Computed values

We ran GGA-PBEsol on hexagonal LaPdAs (space group P6<sub>3</sub>/mmc, #194) and found that its cell volume (6 atoms) is 129.9 Å³ and its volume per atom is 21.65 Å³.

When YHfN2 (space group P63/mmc) is calculated with r2SCAN meta-GGA, the cell volume is 103.2 Å³ and the number of atoms in the cell is 8.

We ran GGA-PBEsol on cubic NbCo<sub>2</sub> (space group Fd-3m, #227) and found that its cell volume is 292.3 Å³, its number of atoms in the cell is 24 and its volume per atom is 12.18 Å³.

When rhombohedral NiCo<sub>8</sub>Rh<sub>15</sub>S<sub>32</sub> (space group R-3m, #166) is calculated with r2SCAN meta-GGA, the cell volume (hexagonal axes) is 2829 Å³ and the number of atoms in the cell is 168.

We ran MACE-MPA-0 (machine-learned potential) on pyrite-type platinum diantimonide (space group Pa-3, #205) and found that its cell volume (12 atoms) is 281.4 Å³.

We ran rev-vdW-DF2 on Ca2AgAuCu2Si4 (space group C222) and found that its cell volume is 354.8 Å³ and its number of atoms in the cell is 20.

When orthorhombic CoNi<sub>2</sub>B<sub>3</sub> (space group Amm2, #38) is calculated with SevenNet-l3i5 (machine-learned potential), the cell volume is 191.9 Å³, the number of formula units Z is 4 and the volume per atom is 7.998 Å³.

When cubic ScHfFeRu (space group F-43m, #216) is calculated with r2SCAN meta-GGA, the cell volume (16 atoms) is 255.8 Å³.

We ran PET-OMat-S (machine-learned potential) on tetragonal Ge<sub>5</sub>SiN<sub>8</sub> (space group I-4, #82) and found that its cell volume is 316.8 Å³ and its number of formula units Z is 2.

When trigonal PbBi<sub>8</sub>Ge<sub>7</sub>Se<sub>20</sub> (space group P3m1, #156) is calculated with r2SCAN+rVV10, the cell volume (Z = 1) is 951.5 Å³.

We ran PET-OMAD-S (machine-learned potential) on cubic YNiSb (space group F-43m, #216) and found that its cell volume (Z = 4) is 246.7 Å³.

When monoclinic C<sub>10</sub>H<sub>4</sub>Br<sub>4</sub>N<sub>2</sub> (space group Cc, #9) is calculated with r2SCAN+rVV10, the cell volume is 1192 Å³, the number of formula units Z is 4 and the volume per atom is 14.90 Å³.

When tetragonal Pa<sub>5</sub>N<sub>7</sub>Te<sub>3</sub> (space group P4/nmm, #129) is calculated with r2SCAN meta-GGA, the cell volume is 535.8 Å³ and the number of formula units Z is 2.

We ran GGA-PBEsol on cubic Pb<sub>2</sub>AlTaO<sub>6</sub> (space group Fm-3m, #225) and found that its cell volume (40 atoms) is 480.1 Å³.

We ran GGA-PBE on rhombohedral Ga<sub>6</sub>PAs<sub>4</sub>Sb (space group R3, #146) and found that its cell volume (hexagonal axes, 36 atoms) is 869.2 Å³ and its volume per atom is 24.14 Å³.

We ran MACE-MPA-0+D3(BJ) (machine-learned potential) on cubic tristrontium silicate (space group P-43m, #215) and found that its cell volume (Z = 1) is 143.5 Å³.

When tetragonal lanthanum ditelluride (space group P4/nmm, #129) is calculated with GGA-PBE, the cell volume (Z = 2) is 193.6 Å³ and the volume per atom is 32.26 Å³.

When tetragonal SrBe<sub>2</sub>P<sub>2</sub> (space group I4/mmm, #139) is calculated with SOGGA11, the cell volume is 176.7 Å³, the number of atoms in the cell is 10 and the volume per atom is 17.67 Å³.

We ran r2SCAN meta-GGA on TiNb10VB24 (space group P-3m1) and found that its cell volume (Z = 2) is 653.0 Å³.

We ran GGA-PBEsol on orthorhombic Sr<sub>2</sub>Ag (space group Pnma, #62) and found that its cell volume (12 atoms) is 434.8 Å³ and its volume per atom is 36.23 Å³.

We ran r2SCAN+U on LiNbO3-type FeScO3 (space group R3c) and found that its cell volume (hexagonal axes) is 326.7 Å³, its number of formula units Z is 6 and its volume per atom is 10.89 Å³.

When C3H9AlCl2OSi (space group P21/c) is calculated with r2SCAN+rVV10, the cell volume is 860.9 Å³ and the number of atoms in the cell is 68.

We ran r2SCANh on Rb2CuVS4 (space group Fddd) and found that its cell volume is 1720 Å³ and its number of atoms in the cell is 64.

When triclinic SnPbAuI<sub>7</sub> (space group P1, #1) is calculated with PET-OMAD-S (machine-learned potential), the cell volume (10 atoms) is 373.1 Å³.